Q: What does DFT-PBEsol give for the InAg₃Ca(100) surface (space group I4mm) (10.3 Å film)?
A: The work function is 3.71 eV.

Task: estimate the DFT (r2SCAN) result for the Al₆Co₅Mn(110) surface (space group Cmmm).
Answer: work function 4.20 eV

Q: What does DFT (r2SCAN) give for the Nb₇B₆C₃(111) surface (space group Cmmm)?
A: The work function is 3.96 eV.

Task: estimate the DFT (r2SCAN) result for the PdFe₂(110) surface (space group I4/mmm).
Answer: work function 4.51 eV

Task: estimate the DFT-PBEsol result for a slab cut parallel to the (11-20) plane of BiGa₄In (about 7 Å thick, with Ge for the outermost Ga) (remark: doubtful).
Answer: work function 4.07 eV

Task: estimate the r²SCAN+D4 result for the Zr(10-17) surface (space group R-3m).
Answer: work function 3.85 eV
In the lab, Zr (P63/mmc) shows a work function of 4.12 eV (thermionic emission).

Task: estimate the DFT (r2SCAN) result for the NbSb₂(20-1) surface (space group C2/m) (Sb termination above Sb and Nb).
Answer: work function 4.79 eV

Task: estimate the DFT (r2SCAN) result for the AgTi₂(001) surface (space group I4/mmm) (Ag termination above Ti).
Answer: work function 3.72 eV

Task: estimate the DFT (r2SCAN) result for the (130) surface of Sr7Pb3N2 (space group Pmna).
Answer: work function 3.04 eV

Q: What does DFT (r2SCAN) give for the Os₃TaZr₃Si₂(10-11) surface (space group P-62m)?
A: The work function is 3.63 eV.

Task: estimate the DFT (r2SCAN) result for the AlTc₂Mo₂Ti₂(01-15) surface (space group R-3m).
Answer: work function 3.67 eV

Q: What does DFT (r2SCAN) give for the Pu2C3-type La₂C₃(211) surface (La termination above La and C)?
A: The work function is 2.32 eV.

Q: What does DFT (r2SCAN) give for the (010) surface of LaYPd2In4 (space group Amm2) (4.6 Å film)?
A: The work function is 3.90 eV.

Task: estimate the DFT (r2SCAN) result for the Ga₄ZnMn₅(105) surface (space group P4/mmm).
Answer: work function 4.52 eV

Task: estimate the DFT (r2SCAN) result for the GaPd₄La₂Ge₃(112) surface (space group P-4m2).
Answer: work function 3.77 eV

Task: estimate the DFT (r2SCAN) result for the (101) surface of Tc4N (space group P2/m).
Answer: work function 4.30 eV